{"compound": "Ni₄InSb(010) surface", "space_group": "Cmcm", "system": "8.7 Å film", "method": "PBEsol+DMFT", "remark": "doubtful: the result may have an error that comes from the set-up or the analysis", "linear specific heat coefficient γ [mJ/(mol K²)]": 12.024}
{"compound": "Zr₅Ga₂Sb", "space_group": "I4/mcm", "method": "r²SCAN", "ΔE_hull [meV/atom]": 25, "E_coh per atom [eV per atom]": 5.26, "total DOS at the Fermi energy [per eV per atom]": 0.95, "band value of the electronic specific heat coefficient [mJ/(mol K²)]": 17.92, "mass per unit volume [g cm⁻³]": 7.14, "energy of formation including the spin-orbit interaction [eV per atom]": -0.674}
{"compound": "Ti2GaC", "space_group": "R-3m", "method": "r²SCAN", "ΔE_hull [meV/atom]": 33, "E_coh per atom [eV per atom]": 5.77, "total DOS at the Fermi energy [per eV per atom]": 0.31, "band value of the electronic specific heat coefficient [mJ/(mol K²)]": 2.96, "mass per unit volume [g cm⁻³]": 5.42}
{"compound": "BaNiSb₂", "space_group": "Fmm2", "method": "r2SCAN+rVV10", "ΔE_hull [meV/atom]": 70, "E_coh per atom [eV per atom]": 3.86, "total DOS at the Fermi energy [per eV per atom]": 0.57, "band value of the electronic specific heat coefficient [mJ/(mol K²)]": 5.36, "mass per unit volume [g cm⁻³]": 6.49, "energy of formation including the spin-orbit interaction [eV per atom]": -0.679}
{"compound": "PdAu₈Sn₂", "space_group": "Immm", "method": "r²SCAN", "ΔE_hull [meV/atom]": 76, "E_coh per atom [eV per atom]": 3.50, "total DOS at the Fermi energy [per eV per atom]": 0.34, "band value of the electronic specific heat coefficient [mJ/(mol K²)]": 8.8, "mass per unit volume [g cm⁻³]": 15.21, "energy of formation including the spin-orbit interaction [eV per atom]": -0.041}
{"compound": "TiGeSi", "space_group": "Fdd2", "method": "PBEsol+DMFT", "linear specific heat coefficient γ [mJ/(mol K²)]": 3.018}
{"compound": "TaWTe₄", "space_group": "Cm", "method": "r2SCAN+rVV10", "ΔE_hull [meV/atom]": 10, "E_coh per atom [eV per atom]": 4.72, "total DOS at the Fermi energy [per eV per atom]": 0.38, "band value of the electronic specific heat coefficient [mJ/(mol K²)]": 5.40, "mass per unit volume [g cm⁻³]": 9.27, "energy of formation including the spin-orbit interaction [eV per atom]": -0.256}
{"compound": "Co₄NiCu₃", "space_group": "R3̄m", "system": "at 5 GPa", "method": "PBEsol+DMFT", "linear specific heat coefficient γ [mJ/(mol K²)]": 127.04}
{"compound": "Ti₃FeIrGa₃", "space_group": "P6̄", "method": "PBEsol+DMFT", "linear specific heat coefficient γ [mJ/(mol K²)]": 14.608}
{"compound": "a-Hf₂₀.₈Ta₈Zr₃.₂O₆₈", "method": "r2SCAN+rVV10", "remark": "a learned potential made the glass", "S_vib(300 K) [k_B per atom]": 2.42, "zero-point energy [meV/atom]": 69.1}
{"compound": "B3O3N", "space_group": "R32", "method": "first-order quasi-harmonic phonons in HSE06 (with r2SCAN's k-mesh correction)", "coefficient of linear thermal expansion αL at 300 K, averaged over directions (HSE06 hybrid functional) [ppm/°C]": 12.5, "average linear CTE (300–1000 K, HSE06) [ppm/°C]": 14.7, "average Grüneisen parameter at 300 K (HSE06)": 0.44, "HSE06-calculated thermal pressure slope αV·KT at 300 K [MPa/K]": 0.85, "HSE06-calculated bulk modulus in the Reuss approximation at T = 300 K [GPa]": 21.5, "specific heat at constant pressure at 300 K calculated with HSE06 [J/(mol K)]": 82.6}
{"compound": "PtAg2", "space_group": "P-3m1", "method": "r2SCAN, harmonic, at constant volume", "constant-volume heat capacity at 298 K (r2SCAN, harmonic approximation) [J/(mol K)]": 72.6}
{"compound": "Eu3Lu2Sb3O14", "space_group": "R-3m", "method": "r²SCAN", "ΔE_hull [meV/atom]": 3, "E_coh per atom [eV per atom]": 5.59, "total DOS at the Fermi energy [per eV per atom]": 0.70, "band value of the electronic specific heat coefficient [mJ/(mol K²)]": 36.3, "mass per unit volume [g cm⁻³]": 7.84, "energy of formation including the spin-orbit interaction [eV per atom]": -2.739}
{"compound": "SrCa₄Ir", "space_group": "Immm", "method": "r²SCAN", "ΔE_hull [meV/atom]": 48, "E_coh per atom [eV per atom]": 3.06, "total DOS at the Fermi energy [per eV per atom]": 0.77, "band value of the electronic specific heat coefficient [mJ/(mol K²)]": 10.92, "mass per unit volume [g cm⁻³]": 3.18, "energy of formation including the spin-orbit interaction [eV per atom]": -0.172}
{"compound": "Fe6Al5", "space_group": "C2/m", "method": "r²SCAN", "ΔE_hull [meV/atom]": 37, "E_coh per atom [eV per atom]": 4.38, "total DOS at the Fermi energy [per eV per atom]": 0.39, "band value of the electronic specific heat coefficient [mJ/(mol K²)]": 10.0, "mass per unit volume [g cm⁻³]": 5.44}
{"compound": "Ti₃Mo₂Ga", "space_group": "P4/mmm", "method": "r²SCAN", "ΔE_hull [meV/atom]": 52, "E_coh per atom [eV per atom]": 4.96, "total DOS at the Fermi energy [per eV per atom]": 0.91, "band value of the electronic specific heat coefficient [mJ/(mol K²)]": 12.90, "mass per unit volume [g cm⁻³]": 7.10}
{"compound": "LaCu₂", "space_group": "P6/mmm", "method": "r²SCAN", "ΔE_hull [meV/atom]": 0.0, "E_coh per atom [eV per atom]": 4.10, "total DOS at the Fermi energy [per eV per atom]": 0.58, "band value of the electronic specific heat coefficient [mJ/(mol K²)]": 4.08, "mass per unit volume [g cm⁻³]": 7.13}
{"compound": "a-MoTiN (atomic ratio Mo:Ti:N = 58:9:33)", "method": "r²SCAN", "remark": "a learned potential made the glass; some cells are partly ordered", "S_vib(300 K) [k_B per atom]": 2.85, "zero-point energy [meV/atom]": 54.8}
{"compound": "B2 RhIn", "system": "+1% uniaxial strain along [111]", "method": "PBEsol+DMFT", "linear specific heat coefficient γ [mJ/(mol K²)]": 4.524}
{"compound": "PtAuIn2", "space_group": "P-3m1", "method": "r²SCAN", "ΔE_hull [meV/atom]": 0.0, "E_coh per atom [eV per atom]": 3.95, "total DOS at the Fermi energy [per eV per atom]": 0.36, "band value of the electronic specific heat coefficient [mJ/(mol K²)]": 3.40, "mass per unit volume [g cm⁻³]": 12.07, "energy of formation including the spin-orbit interaction [eV per atom]": -0.465}
{"compound": "a-GeSiSe (atomic ratio Ge:Si:Se = 46:17:37)", "method": "r2SCAN+rVV10", "remark": "a learned potential made the glass", "S_vib(300 K) [k_B per atom]": 4.20, "zero-point energy [meV/atom]": 34.2}
{"compound": "LaNi₄As₂", "space_group": "R3̄m", "method": "r²SCAN", "ΔE_hull [meV/atom]": 62, "E_coh per atom [eV per atom]": 4.65, "total DOS at the Fermi energy [per eV per atom]": 0.59, "band value of the electronic specific heat coefficient [mJ/(mol K²)]": 9.66, "mass per unit volume [g cm⁻³]": 8.16}
{"compound": "SrIrV₂O₈", "space_group": "P3̄m1", "method": "r²SCAN", "ΔE_hull [meV/atom]": 81, "E_coh per atom [eV per atom]": 5.69, "total DOS at the Fermi energy [per eV per atom]": 0.32, "band value of the electronic specific heat coefficient [mJ/(mol K²)]": 9.0, "mass per unit volume [g cm⁻³]": 4.79, "energy of formation including the spin-orbit interaction [eV per atom]": -2.288}
{"compound": "SrGa₃(BO₃)₄", "space_group": "R32", "method": "r²SCAN", "vibrational entropy at 50 K [J/(mol K)]": 14, "vibrational entropy at 100 K [J/(mol K)]": 68, "vibrational entropy at 200 K [J/(mol K)]": 198, "vibrational entropy at 298 K [J/(mol K)]": 312, "vibrational entropy at 600 K [J/(mol K)]": 576, "vibrational entropy at 1000 K [J/(mol K)]": 806}